| compound | space group | method | modulus of elasticity in shear [GPa] | Young's modulus E [GPa] | Poisson's ratio ν | theoretical density [g/cm3] | bulk modulus under hydrostatic loading [GPa] | universal anisotropy index (5G_V/GR + KV/KR − 6) |
|---|---|---|---|---|---|---|---|---|
| MoW2Ta | Immm, no. 71 | r²SCAN | 127 | 331 | 0.30 | 16.5 | 280 | 0.15 |